Calculated properties

r2SCAN meta-GGA run on demicheleite-(Cl) (BiSCl) (Pnma), -1% biaxial strain in the (001) plane finished: hole mass (harmonic mean over directions) = 0.821 m_e
MS2 run on O3-RhNaO2 (R-3m, rhombohedral), under biaxial strain of -1.5% in the (0001) plane finished: hole mass (harmonic mean over directions) = 3.080 m_e
DFT (PBE) run on hexagonal K3Sb (remark: doubtful) finished: hole mass (harmonic mean over directions) = 1.482 m_e
RPBE+D3 run on AuCs (Pm-3m, cubic), under biaxial strain of -2.4% in the (110) plane finished: hole mass (harmonic mean over directions) = 0.286 m_e, energy relative to the unstrained cell = 2.462 meV/atom, mean in-plane stress, positive in tension = -0.351 GPa
DFT (PBEsol) run on AlScYN3 (P3m1, trigonal) (remark: doubtful: the gap is so narrow that the bands may be inverted) finished: hole mass (harmonic mean over directions) = 0.418 m_e
DFT (PBEsol) run on Au3RbSe2 (P-3m1, trigonal), under biaxial strain of +1.2% in the (0001) plane finished: hole mass (harmonic mean over directions) = 0.383 m_e, energy relative to the unstrained cell = 0.566 meV/atom, mean in-plane stress, positive in tension = 0.271 GPa
optB88-vdW run on SnSe (Cmcm, orthorhombic), [100] axis strained by -1.5%, remaining dimensions unchanged (remark: doubtful: the k-points may have missed a band edge, or a crossing of bands) finished: hole mass (harmonic mean over directions) = 0.136 m_e [measured: unstrained SnSe (orthorhombic, Pnma): hole mass = 0.15 m_e (density-of-states)]
GLLB-SC run on Hg3Mg3S5Se (P3m1, trigonal) finished: hole mass (harmonic mean over directions) = 0.351 m_e
WC run on rock-salt BaO (Fm-3m, cubic) finished: hole mass (harmonic mean over directions) = 1.001 m_e
PBE+D3(BJ) run on In6Se5S (Cm, monoclinic) finished: hole mass (harmonic mean over directions) = 0.138 m_e
DFT (PBE) run on rutile SnO2 (P42/mnm, tetragonal), P = 3 GPa finished: hole mass (harmonic mean over directions) = 1.417 m_e
r2SCAN meta-GGA run on ZnO, P = 2.5 GPa finished: hole mass (harmonic mean over directions) = 0.562 m_e [measured: ZnO (wurtzite, P63mc) at ambient pressure: hole mass = 0.59 m_e (single value)]